Calculated properties

r2SCAN+rVV10 run on monoclinic CoNb2Si2 (space group C2/m) finished: volume of the conventional unit cell (20 atoms) = 280.3 Å³
PBE run on orthorhombic CuNiY (space group Imma) finished: volume of the conventional unit cell = 195.9 Å³, number of atoms in the cell = 12
PET-OMat-S (machine-learned potential) run on Ir2SnPb (space group P-6m2) finished: unit cell volume (Z = 1) = 83.22 Å³, volume per atom = 20.81 Å³
r2SCAN+U run on CoVAs2O6 (space group P4122) finished: unit-cell volume = 671.2 Å³, number of atoms in the cell = 40